Within r2SCAN, orthorhombic TlCaZrF7 (thallium calcium zirconium fluoride) in Cmcm is found to have a magnetic moment of 0.00 μB per formula unit.
orthorhombic Cr2InAs3 (chromium indium arsenide) in Pmm2 was studied in r2SCAN+rVV10, where its net magnetic moment per formula unit equals 0.00 μB.
Within r2SCAN, matlockite-type PbBrF is found to have a net moment per formula unit of 0.00 μB.
CuScSiSe4 in I-4 was studied in r2SCAN+rVV10, where its net moment equals 0.00 μB per formula unit.
Within LDA, tetragonal UAsS in I4/mmm is found to have a total spin moment per formula unit of 2.02 μB.
monoclinic intermetallic Fe3Ru2Pt4Ni3 in P2/m was studied in r2SCAN (remark: not the ground state), where its total spin moment per formula unit equals 15.98 μB.
hexagonal intermetallic WRu3 in P-6m2 was studied in r2SCAN, where its magnetic moment equals 0.00 μB per formula unit.
Within PBE+D3(BJ), trigonal TiVS2Se2 in P3m1 (remark: another spin order may be lower) is found to have a total spin moment of 0.80 μB per formula unit.
Within r2SCAN+rVV10, rhombohedral In3S (indium sulfide) in R-3m is found to have a total magnetic moment of 0.00 μB per formula unit.
orthorhombic LiTl2VO4 (lithium thallium vanadium oxide) in Cmc2_1 was studied in r2SCAN+rVV10, where its magnetic moment per formula unit equals 0.00 μB.
orthorhombic ZnSb in Pbca was studied in r2SCAN, where its total magnetic moment per formula unit equals 0.00 μB.
tetragonal Sr2MgTeO6 was studied in HSE06, where its total spin moment per formula unit equals 0.00 μB.
Ba4Cu3FeO8 in P42/mmc was studied in r2SCAN, where its net magnetic moment per formula unit equals 0.00 μB.
Within r2SCAN+rVV10, Cs4TeCl2 in P4/mmm is found to have a net moment per formula unit of 0.00 μB.
hexagonal TlSc3N2 (thallium scandium nitride) in P6_3/mmc was studied in r2SCAN, where its magnetic moment equals 0.00 μB/formula unit.
Within PBEsol, spinel Yb2CdS4 (remark: in its own antiferromagnetic order) is found to have a net magnetic moment per formula unit of 0.00 μB.
monoclinic Mn3Al4Ge2 (manganese aluminum germanide) in C2 was studied in r2SCAN, where its total spin moment equals 0.00 μB per formula unit.
Within r2SCAN+U, CaFeO2 in C2/m is found to have a total magnetic moment per formula unit of 0.00 μB.
Within HSE06, rhombohedral CrVO3 (chromium vanadium oxide) in R3c (remark: other calculations of this phase find no net moment) is found to have a total spin moment of 1.0 μB/formula unit.
Within r2SCAN, Tl2BaGeTe4 in P-421c is found to have a magnetic moment of 0.00 μB/formula unit.
Within r2SCAN, rhombohedral LuTiNbO6 (lutetium titanium niobium oxide) in R3 is found to have a magnetic moment per formula unit of 0.00 μB.
Within r2SCAN, Rb5AlO4 in Pca21 is found to have a net moment of 0.00 μB per formula unit.
Within PBEsol+SOC, tetragonal intermetallic PdNi8 in I4/mmm is found to have a total spin moment of 5.46 μB per formula unit.
Within r2SCAN+rVV10, sulvanite Cu3NbSe4 in P-43m is found to have a net magnetic moment of 0.00 μB per formula unit.
tetragonal SrRe2P2 (strontium rhenium phosphide) in I4/mmm was studied in r2SCAN, where its magnetic moment per formula unit equals 0.00 μB.
Within r2SCAN, cubic intermetallic FeNi in Pm-3m is found to have a net magnetic moment of 3.8 μB per formula unit.
tetragonal (AsCl4)(BrCl2) in P-42_1m was studied in r2SCAN+D4, where its magnetic moment equals 0.00 μB/formula unit.
Within r2SCAN, rhombohedral K2RuNbO6 (potassium ruthenium niobium oxide) in R-3 is found to have a total magnetic moment of 0.00 μB per formula unit.
Within r2SCAN+rVV10, rhombohedral Ba5In4Sn4Br2 (barium indium tin bromide) in R-3m is found to have a magnetic moment of 0.00 μB/formula unit.
Within r2SCAN-L, monoclinic intermetallic Fe3Pd3Pt2Ni2 in Pm (remark: another spin order may be lower) is found to have a magnetic moment of 11.92 μB/formula unit.
Within PBE, tetragonal VNbO4 (vanadium niobium oxide) in P-4m2 (remark: another spin order may be lower) is found to have a total magnetic moment per formula unit of 1.98 μB.
Within HSE06, cubic Ra2NbMoO6 (radium niobium molybdenum oxide) in Fm-3m is found to have a magnetic moment per formula unit of 0.00 μB.